First-principles data

Calculations on a (101)-oriented orthorhombic Sn2Al2Sr3 surface in Immm (Sr-terminated, with Sn beneath) with r2SCAN yield a workfunction of 2.6 eV.
With r2SCAN+rVV10, we obtain for hexagonal YCs6Te4 in P6_3mc an E_hull of 18 meV/atom, a crystal binding energy relative to isolated atoms of 3.03 eV/atom, a density of 4.02 g/cm3 and a formation energy E_f calculated with spin–orbit coupling (SOC) of -1.298 eV/atom.
Calculations on hexagonal Sn3Rh2NiSc3 in P-62m with r2SCAN yield a K_0 of 125 GPa.
Calculations on the tetragonal CoSn2 (100)/hexagonal ZnO (10-10) interface with r2SCAN+rVV10 yield a shortest nearest-neighbor distance across the interface of 2.28 angstrom and an interfacial dipole energy of -0.138 eV.
Calculations on triclinic GaCu2Pt4 in P1 with r2SCAN yield a Pt–Cu nearest-neighbor distance of 2.57 angstrom, a Cu–Cu nearest-neighbor distance of 2.59 angstrom and a Pt–Ga nearest-neighbor distance of 2.59 angstrom.
With r2SCAN with HSE06 band edges, we obtain for a Si monovacancy (V_Si) in 15R-SiC in R3m (Wyckoff 3a (0, 0, 0.27), at the chemical potential limit that most favors the defect) a defect formation energy at mid-gap of 6.09 eV.
With r2SCAN+U, we obtain for monoclinic WTi2O6 in C2/m a saturation magnetisation μ_0M_s of 0.24 T.
With r2SCAN, we obtain for half-Heusler BiAuCa a phonon energy ħω below which 50% of the resistivity ρ(77 K) arises of 11 meV.
Calculations on C8H12Br2Se in C2/c with r2SCAN+rVV10 yield an energy separation between the two highest valence bands of 0.50 eV.
With r2SCAN+rVV10, we obtain for orthorhombic PdCs2SeS in Imm2 an energy separation between the two highest valence bands of 0.45 eV.
With r2SCAN+rVV10, we obtain for a neutral C monovacancy (V_C) in triclinic C14H13N5OZn in P-1 (Wyckoff 2i, x = 0.35, y = 0.35, z = 0.5, carbon-rich growth) a ΔM_tot of 0.0 μB.
Calculations on PdBr3 in C2/c with r2SCAN+rVV10 yield an E_hull of 0.0 meV/atom, a crystal binding energy relative to isolated atoms of 2.57 eV/atom and a density of 5.52 g/cm3.
Calculations on rhombohedral IrRbS2 in R-3m with HSE06 yield a calculated band gap of 2.3 eV.
With r2SCAN, we obtain for HfTa2Mn3 in P4/mmm a relative change in magnetic moment per unit volumetric strain, (dM/M)/(dV/V) of 7.43 and an incompressibility K of 218 GPa.
With r2SCAN, we obtain for tetragonal ZnAu6Cr in P4/mmm a chromium electric field gradient (V_zz) of -0.06 ×10²¹ V/m², an EFG asymmetry parameter η at the Cr site of 0.00, a magnitude of the Cr quadrupole coupling constant of 0.219 MHz, a highest NQR transition frequency for Cr of 0.109 MHz, a zinc electric field gradient (V_zz) of -0.24 ×10²¹ V/m² and an EFG asymmetry parameter η at the Zn site of 0.00.
With r2SCAN, we obtain for trigonal GaInNi4Zr2 in P-3m1 (remark: metallic, and in good metals electrons carry most of the heat) a bulk modulus divided by modulus of rigidity of 2.52, a speed of longitudinal sound waves of 5.39 km/s, a transverse elastic wave velocity v_t of 2.74 km/s, a mean sound velocity v_m of 3.07 km/s, a Θ_D of 370 K and a κ_min of 0.99 W/(m·K).
Calculations on orthorhombic FeHfH3 in Cmcm with r2SCAN yield a volume of 8 Å3/atom.
Calculations on CaGeO3 perovskite in Pnma with r2SCAN yield a magnetization M of 0.0 Bohr magnetons per atom.
With r2SCAN, we obtain for rhombohedral InFe6Si in R-3m a calculated band gap of 0.0 eV.
With r2SCAN+rVV10 shifted to the HSE06 gap, we obtain for Cs3MoS3 in C2/m a calculated absorption threshold measured from the band-gap energy of 0.15 eV, a threshold energy for direct absorption of 10 per micrometer of 1.99 eV, an α_direct at λ = 589 nm of 14 per μm and an ideal solar cell efficiency for a 0.5 μm thick absorber with direct absorption only of 19.4 %.
With PBEsol, we obtain for monoclinic ZnCdGeO4 in P2/m a harmonic mean of the directional hole effective masses of 1.545 m_0 and a median optical transition energy of 8.023 eV.
With r2SCAN, we obtain for a (001)-oriented monoclinic Ir2BaSi2 surface in P2_1/c (terminated by half a layer of Ba, with Ir, Si, Ir, Si, Si, Ir, Si, Ir, 2 Ba and Ir beneath) a workfunction of 2.7 eV.
Calculations on trigonal InGeTe3 in P-31m with HISS (remark: doubtful) yield a harmonic mean of the directional hole effective masses of 0.292 m_0.
Calculations on tetragonal InVSc2C in P4/mmm with r2SCAN yield an absorption cross section per unit volume of a small sphere in water from 400 to 700 nm of 13 μm²/μm³ and an absorption cross section per unit volume of a small sphere in water from 700 to 1350 nm of 4.2 μm²/μm³.